DFT results

We ran DFT-PBEsol on Rh3Ag (space group P4/mmm, tetragonal) and found that its cell volume V is 57.12 Å³ and its number of atoms in the cell is 4. We ran DFT (r2SCAN) on CoPtNi2Cu4 (space group I4mm, tetragonal) and found that its cell volume V is 188.2 Å³, its number of formula units Z is 2 and its volume per atom is 11.76 Å³. When Sc2ZrSiP2S12 (space group P-1, triclinic) is calculated with r2SCAN+rVV10, the cell volume V is 797.4 Å³ and the number of formula units Z is 2. When TaCuB4 (space group Amm2, orthorhombic) is calculated with DFT (r2SCAN), the cell volume V is 114.6 Å³ and the number of formula units Z is 2. We ran DFT-PBE on ScAuGe (space group P6_3mc, hexagonal) and found that its cell volume V is 114.3 Å³, its number of atoms in the cell is 6 and its volume per atom is 19.06 Å³. We ran DFT-PBEsol on Fe2Co2Ni (space group R3m, rhombohedral) and found that its cell volume V (hexagonal axes) is 160.8 Å³, its number of atoms in the cell is 15 and its volume per atom is 10.72 Å³. When Y5NiRh4 (space group P4/mmm, tetragonal) is calculated with DFT (r2SCAN), the cell volume V (Z = 1) is 197.8 Å³. We ran SevenNet-0 (machine-learned potential) on Cs2Rb2Na8AsP3 (space group Fmm2, orthorhombic) (remark: doubtful: it relaxed to a cell whose proportions differ from the given one's by over 8%) and found that its cell volume V is 2092 Å³, its number of formula units Z is 4 and its volume per atom is 32.70 Å³. We ran hybrid DFT (HSE06) on Li2Ba(O2)2 (space group C2/c, monoclinic) and found that its cell volume V is 345.8 Å³, its number of atoms in the cell is 28 and its volume per atom is 12.35 Å³. When ScHfTi2Sb2 (space group I4mm, tetragonal) is calculated with DFT-PBEsol, the cell volume V is 238.5 Å³ and the number of formula units Z is 2. When K3AgCo2Cl8 (space group P-3m1, trigonal) is calculated with r2SCAN+U+rVV10, the cell volume V is 382.5 Å³, the number of formula units Z is 1 and the volume per atom is 27.32 Å³. When Li3Fe2InO6 (space group C2/m) is calculated with r2SCAN+U, the cell volume V is 234.2 Å³ and the number of formula units Z is 2.